DFT results

MACE-MPA-0 (machine-learned potential) run on MoTiSiC3 (P3m1) finished: conventional cell volume = 71.76 Å³, number of formula units Z = 1, volume per atom = 11.96 Å³
r²SCAN run on Pd3Cu7 (C2/m) finished: unit-cell volume (20 atoms) = 251.5 Å³
MS2 run on GaAlN2 (P3m1) finished: cell volume = 44.59 Å³, number of formula units Z = 1
r²SCAN run on GdRh2 (Fd-3m) finished: unit cell volume (Z = 8) = 425.8 Å³, volume per atom = 17.74 Å³
PET-MAD-S 1.6 (machine-learned potential) run on Cd3HgSn2Si2P8 (C2) finished: volume of the conventional unit cell = 748.2 Å³, number of atoms in the cell = 32, volume per atom = 23.38 Å³
PBEsol run on W2MoCo (R-3m) finished: unit cell volume (hexagonal axes) = 174.3 Å³, number of formula units Z = 3, volume per atom = 14.53 Å³
r²SCAN+rVV10 run on ScBe3As3 (R-3) finished: volume of the conventional unit cell (hexagonal axes) = 689.6 Å³, number of atoms in the cell = 42, volume per atom = 16.42 Å³
rVV10 run on C7H13ClN2O5 (P21/c) finished: cell volume = 1007 Å³, number of formula units Z = 4, volume per atom = 8.990 Å³
r²SCAN run on Al2CS (I-42d) finished: cell volume (Z = 4) = 243.5 Å³
PBEsol run on BiGaN2 (P3m1) finished: volume of the conventional unit cell (4 atoms) = 62.92 Å³
PBE run on Cs2LiMnC6N6 (Fm-3m) finished: unit cell volume = 1232 Å³, number of atoms in the cell = 64
PBE run on body-centered cubic Ru finished: unit cell volume = 28.45 Å³, number of atoms in the cell = 2
r²SCANh run on LuVO3 (Pnma) finished: conventional cell volume = 217.4 Å³, number of formula units Z = 4, volume per atom = 10.87 Å³
r²SCAN run on La6Sc2SO (Fm-3m) finished: conventional cell volume = 1227 Å³, number of atoms in the cell = 40
r²SCAN+U run on MnAlO2(BO3) (Cmc21) finished: unit-cell volume = 289.6 Å³, number of formula units Z = 4
HSE06 run on Pb3Hf2O7 (I4/mmm) finished: cell volume V (24 atoms) = 357.8 Å³
r²SCAN+U run on Bi14Mg3Ni5As2O48 (P2) finished: cell volume (Z = 1) = 880.6 Å³
PET-MAD-S 1.6 (machine-learned potential) run on Sn (P63/mmc) finished: unit cell volume (8 atoms) = 284.6 Å³
PBE+D3(BJ) run on MgB2Cl8 (P-3m1) finished: volume of the conventional unit cell (11 atoms) = 272.0 Å³, volume per atom = 24.73 Å³
r²SCAN run on HfSnSi2O8 (P2) finished: unit cell volume = 130.8 Å³, number of atoms in the cell = 12
SevenNet-l3i5 (machine-learned potential) run on RbCsZn2As2 (P-3m1) finished: unit-cell volume (6 atoms) = 186.1 Å³
GAM run on Cs2AgTlCl4F2 (I4/mmm) finished: unit-cell volume (20 atoms) = 566.3 Å³, volume per atom = 28.31 Å³
r²SCAN run on K2Cd2SPo2 (C2/m) finished: volume of the unit cell = 490.7 Å³, number of formula units Z = 2, volume per atom = 35.05 Å³
MACE-MPA-0 (machine-learned potential) run on Sc3RuPt2 (P4/mmm) finished: unit cell volume = 104.0 Å³, number of atoms in the cell = 6